DFT results

Cu6Sn5 with Ag on 1 of 12 Cu sites
functional: DFT-r2SCAN
volume change on formation from the elements: -5.30 %
formation energy: -0.0290 eV/atom
energy above the convex hull of competing phases: 0.019 eV/atom

Ca3PdAu3 [C2/m, no. 12]
functional: DFT-r2SCAN
E_hull: 26 meV atom⁻¹
cohesive energy per atom: 3.73 eV atom⁻¹
DOS at the Fermi level: 0.32 per eV per atom
γ_band: 5.32 mJ/(mol K²)
crystal density: 8.21 g/cm³
formation energy with SOC: -0.786 eV atom⁻¹